Within r2SCAN, Nb₂Ta₂C₃As₂ (#164) is found to have a cell volume (9 atoms) of 120.2 Å³.
ZrSnO3 (R-3) was studied in r2SCAN, where its cell volume (hexagonal axes) equals 547.2 Å³ and its number of atoms in the cell equals 30.
Within r2SCAN, Au₄Ag₂Ra (#58) is found to have a cell volume of 313.6 Å³ and a number of atoms in the cell of 14.
Within r2SCAN+rVV10, cadmium silicon phosphide (CdSiP₂) (#122) is found to have a cell volume (Z = 4) of 336.2 Å³.